Simulation summary

## BeMgTe₂ (Pca2₁)
r2SCAN+rVV10 results
unit-cell volume (32 atoms): 878.4 Å³

## Ti3NbN (Pm-3m)
PET-OMat-S (machine-learned potential) results
unit cell volume (5 atoms): 73.28 Å³

## FeCoMnNi (Pmmm)
WC results
remark: not the ground state
cell volume V (4 atoms): 42.15 Å³

## Zn₁₁La (I4₁/amd)
r2SCAN results
unit cell volume: 755.5 Å³
number of atoms in the cell: 48

## Co23B6 (Fm-3m)
r2SCAN results
unit cell volume (116 atoms): 1116 Å³
volume per atom: 9.620 Å³

## C5H8Te3 (C2/c)
r2SCAN+rVV10 results
volume of the unit cell: 958.2 Å³
number of formula units Z: 4

## AlIn₃N₄ (Pm)
GFN1-xTB (tight binding) results
cell volume: 128.4 Å³
number of formula units Z: 1

## NiScSi₃ (Cmmm)
r2SCAN results
unit-cell volume: 301.6 Å³
number of formula units Z: 4

## GaSrSi (Pmmm)
HSE06 results
unit cell volume: 144.2 Å³
number of atoms in the cell: 6

## Nb₂ZrB₄ (Immm)
r2SCAN results
unit cell volume: 152.9 Å³
number of atoms in the cell: 14

## lutetium hydroxide (P6₃)
r2SCAN+rVV10 results
conventional cell volume (14 atoms): 130.9 Å³

## AlCu₂Nb (P6₃/mmc)
SOGGA results
cell volume (Z = 2): 111.4 Å³

## Al₁₆Ni₃Zr₄ (P4/mmm)
r2SCAN results
conventional cell volume: 372.6 Å³
number of formula units Z: 1

## Al₂Ca₆NF (Fm-3m)
r2SCAN results
unit cell volume: 943.2 Å³
number of atoms in the cell: 40

## LiRhBe8 (P-6m2)
PBE results
unit cell volume (20 atoms): 182.0 Å³
volume per atom: 9.100 Å³

## Ca₆SO₂Cl₆ (P-31m)
rVV10 results
volume of the conventional unit cell: 340.4 Å³
number of atoms in the cell: 15

## NbZrCrN3 (P3m1)
PBE results
volume of the conventional unit cell: 63.33 Å³
number of formula units Z: 1
volume per atom: 10.56 Å³

## SnHfSi₂O₈ (I-4m2)
MACE-MPA-0 (machine-learned potential) results
unit cell volume (24 atoms): 263.7 Å³

## In₂BaTe₄ (P4/nbm)
r2SCAN+D4 results
unit-cell volume: 530.6 Å³
number of formula units Z: 2
volume per atom: 37.90 Å³

## Pt₄Ir₂Zr₂B (I4/mmm)
PBE results
unit-cell volume: 279.5 Å³
number of atoms in the cell: 18

## Zr₂IClBr₄ (Amm2)
rev-vdW-DF2 results
unit cell volume (16 atoms): 500.6 Å³
volume per atom: 31.29 Å³

## Sn₃HgCd₂Ag₆S₆Se₆ (P1)
HSE06 results
cell volume V: 637.4 Å³
number of atoms in the cell: 24
volume per atom: 26.56 Å³

## YHfFe2CGe2 (Cm)
PET-OMat-S (machine-learned potential) results
unit cell volume (Z = 2): 210.7 Å³

## SrBe2S3 (Cmcm)
r2SCAN+rVV10 results
cell volume V (24 atoms): 445.0 Å³
volume per atom: 18.54 Å³

## InGa3TeSeS2 (Cm)
rVV10 results
volume of the unit cell: 435.8 Å³
number of atoms in the cell: 16

## cubic barium zirconate (Pm-3m)
PBEsol results
unit cell volume (5 atoms): 73.01 Å³

## cesium sodium gadolinium chloride (Fm-3m)
r2SCAN+rVV10 results
unit cell volume: 1222 Å³
number of atoms in the cell: 40

## CoK₂O₃ (P2₁/m)
r2SCAN results
cell volume: 413.3 Å³
number of atoms in the cell: 24

## HfGa₂O₃ (P2₁/c)
r2SCAN results
volume of the unit cell (Z = 4): 349.7 Å³

## Al2GaAsP2 (I-4m2)
r2SCAN results
conventional cell volume: 254.5 Å³
number of atoms in the cell: 12
volume per atom: 21.21 Å³

## SnZrBa₂O₆ (P4/mmm)
HSE06 results
unit cell volume: 143.9 Å³
number of atoms in the cell: 10

## tetragonal yttrium oxyfluoride (P4/nmm)
r2SCAN results
unit-cell volume (6 atoms): 80.10 Å³